Simulation summary

formula & space group & functional & result \\
\hline
Cs2Tl2Al3F13 & No. 123 & r2SCAN meta-GGA & unit cell volume (Z = 1) 305.2 Å³; volume per atom 15.26 Å³ \\
PtGaAl & No. 35 & r2SCAN meta-GGA & unit cell volume (Z = 12) 609.5 Å³ \\
U3Si & No. 140 & PET-OMat-S (machine-learned potential) & unit cell volume 305.5 Å³; number of formula units Z 4; volume per atom 19.09 Å³ \\
double perovskite Ba2MgWO6 & Fm-3m & revPBE+D3 & unit cell volume 535.6 Å³; number of formula units Z 4; volume per atom 13.39 Å³ \\
trirutile-type NiTa2O6 & - & HSE06 hybrid DFT & unit cell volume 203.6 Å³; number of formula units Z 2 \\
delta-AuSn & P63/mmc & DFT-LDA & cell volume V 87.90 Å³; number of formula units Z 2 \\
zinc-blende ZnSe & F-43m & Stillinger-Weber (force field) & unit cell volume (Z = 4) 182.2 Å³ \\
rock-salt GaN & Fm-3m & PET-MAD-S 1.6+D3(BJ) (machine-learned potential) & volume of the conventional unit cell (Z = 4) 74.37 Å³ \\
ReTeSeCl4 & No. 82 & r²SCAN+rVV10 & volume of the unit cell 1548 Å³; number of atoms in the cell 56 \\
NaAg3Ge2O6 & No. 182 & r2SCAN meta-GGA & unit cell volume (Z = 2) 290.6 Å³ \\
Hf3Zr2Se7Te3 & P3m1 & r²SCAN+D3(BJ) & volume of the conventional unit cell 403.3 Å³; number of formula units Z 1 \\
KTe2O6 & Fd-3m & GGA-PBEsol & unit-cell volume (72 atoms) 1112 Å³; volume per atom 15.44 Å³ \\
Nb3NiSi2 & No. 25 & r2SCAN meta-GGA & volume of the unit cell (Z = 3) 270.7 Å³; volume per atom 15.04 Å³ \\
Sn3Ge3Pb4 & No. 160 & GGA-PBEsol & cell volume (hexagonal axes) 1003 Å³; number of atoms in the cell 30 \\
La2YAl2 & No. 127 & r2SCAN meta-GGA & conventional cell volume (10 atoms) 304.1 Å³ \\
ZrPd4AuZn2 & No. 166 & r2SCAN meta-GGA & unit cell volume (hexagonal axes) 378.5 Å³; number of atoms in the cell 24; volume per atom 15.77 Å³ \\
Sn3S3Se2Te & P3m1 & DFT-LDA & conventional cell volume (Z = 1) 215.6 Å³ \\
ScPt2In & No. 119 & HSE06 hybrid DFT & unit cell volume 138.8 Å³; number of formula units Z 2 \\
Ga2Se2S & No. 9 & r2SCAN meta-GGA & unit cell volume 479.6 Å³; number of formula units Z 4; volume per atom 23.98 Å³ \\
CaGe2O5 & No. 2 & GGA-PBEsol & cell volume 183.6 Å³; number of formula units Z 2; volume per atom 11.47 Å³ \\
LiScO2 & No. 141 & r2SCAN meta-GGA & unit-cell volume 162.1 Å³; number of formula units Z 4 \\
CoPt2 & No. 12 & MACE-MPA-0 (machine-learned potential) & volume of the unit cell 85.98 Å³; number of atoms in the cell 6 \\
Cs2AgYCl6 & No. 225 & GGA-PBEsol & unit cell volume (Z = 4) 1181 Å³ \\
Ni4PdCu4 & No. 139 & r2SCAN meta-GGA & conventional cell volume 206.1 Å³; number of formula units Z 2 \\
Ti3VNi2 & No. 227 & GGA-PBE & unit cell volume (96 atoms) 1379 Å³; volume per atom 14.36 Å³ \\
VNiSi & No. 62 & r2SCAN meta-GGA & unit cell volume 146.3 Å³; number of formula units Z 4; volume per atom 12.19 Å³ \\
CuGaO2 & Cmcm & r2SCAN meta-GGA & unit-cell volume 175.5 Å³; number of formula units Z 4; volume per atom 10.97 Å³ \\
CaAu5Ga2 & No. 71 & MACE-MPA-0 (machine-learned potential) & unit cell volume 326.1 Å³; number of formula units Z 2; volume per atom 20.38 Å³ \\
simple cubic As & - & r²SCAN+rVV10 & cell volume V 19.60 Å³; number of atoms in the cell 1 \\
ScZrNO2 & No. 74 & HSE06 hybrid DFT & cell volume (Z = 4) 246.6 Å³; volume per atom 12.33 Å³ \\
HfSn2SSe5 & No. 156 & rVV10 & unit cell volume (Z = 1) 234.8 Å³ \\
Ca4ZnAl & No. 123 & SCAN+rVV10 & volume of the conventional unit cell (Z = 1) 182.2 Å³ \\